Simulation summary

MgGaAlSe2STe [P1]
functional: PET-OMat-S (machine-learned potential)
volume of the unit cell (7 atoms): 189.8 Å³

trigonal Ra3BaAs2 [P-3m1]
functional: r²SCAN
volume of the unit cell (12 atoms): 691.8 Å³

In2GaAl3N6 [P31m]
functional: PBE+D3
volume of the unit cell: 148.0 Å³
number of atoms in the cell: 12

cubic Ag3VSe4 [P-43m]
functional: PBEsol
remark: doubtful: two programs disagree under PBEsol
volume of the unit cell: 220.3 Å³
number of atoms in the cell: 8
volume per atom: 27.53 Å³